{"formula": "P2-NaCoO2", "sg": "P6_3/mmc", "case": "(20-21) surface plane, spin-unpolarized", "xc": "r2SCAN+U", "remark": "may be polar", "surface energy [J m-2]": 1.62}
{"formula": "tetragonal SrPtSi3", "sg": "I4mm", "case": "(110) surface plane", "xc": "r²SCAN", "surface energy [J m-2]": 1.02}